Calculated properties

ScAl2As3 [P-6m2] by MACE-MPA-0 (machine-learned potential) => volume of the unit cell (6 atoms) 114.6 Å³, volume per atom 19.10 Å³
Ba2SnTe3 (barium tin telluride) [C2/m] by PBEsol => cell volume 459.5 Å³, number of atoms in the cell 12, volume per atom 38.29 Å³
Cs2PtO4 (cesium platinum oxide) [I4/mmm] by r2SCAN+rVV10 => cell volume V 341.9 Å³, number of formula units Z 2
Cs2SrF4 (cesium strontium fluoride) [I4/mmm] by mBEEF => conventional cell volume 347.0 Å³, number of formula units Z 2, volume per atom 24.78 Å³
BaMgZn2Br8 (barium magnesium zinc bromide) [P-3] by r2SCAN+rVV10 => unit-cell volume 341.6 Å³, number of atoms in the cell 12, volume per atom 28.47 Å³
Ta2O5 (tantalum oxide) [Pbam] by MACE-MPA-0+D3(BJ) (machine-learned potential) (remark: doubtful: it relaxed to a cell whose proportions differ from the given one's by over 8%) => unit cell volume 231.8 Å³, number of atoms in the cell 14, volume per atom 16.56 Å³
Rb2SmSc2SbO8 [P-1] by r2SCAN+rVV10 => unit cell volume (Z = 1) 242.9 Å³
SrLa3Bi2 intermetallic [Immm] by r²SCAN => conventional cell volume 424.1 Å³, number of atoms in the cell 12
rock-salt HfC [Fm-3m] by PET-OMAD-S (machine-learned potential) => unit cell volume 97.99 Å³, number of atoms in the cell 8, volume per atom 12.25 Å³
Sc6BiSb2As3 [C2/m] by r²SCAN => volume of the conventional unit cell (Z = 2) 554.2 Å³, volume per atom 23.09 Å³
Cd3GaSb3 (cadmium gallium antimonide) [Pna21] by r2SCAN+rVV10 => cell volume 816.8 Å³, number of formula units Z 4
C12H34Cl2N2O2 [P-1] by r2SCAN+rVV10 => conventional cell volume 424.8 Å³, number of atoms in the cell 52